Calculated properties

HSE06 gives interstitial Cu in amorphous HfAl2O5 (mean over sites) (remark: this method failed its lab check; a learned potential made the glass; only 3 of 6 sites gave a value) an effective electron–electron correlation energy U (charge state +1) of 2.82 eV and an effective electron–electron correlation energy U (charge state 0) of -0.73 eV. HSE06 gives a Bi atom occupying a Si site (Bi(Si)) in a-O-Si (33.3 at.% Si, balance O) (avg. over sites) (remark: this method failed its lab check; a learned potential made the glass; HSE06 spreads holes too much in silica; only 3 of 6 sites gave a value) an effective electron–electron correlation energy U (charge state 0) of 1.32 eV. HSE06 gives an O vacancy defect (Vac(O)) in a-O-Zr (33.3 at.% Zr, balance O) (avg. over sites) (remark: this method failed its lab check; a learned potential made the glass) an effective electron–electron correlation energy U (charge state +1) of 0.08 eV and an effective electron–electron correlation energy U (charge state 0) of 0.36 eV.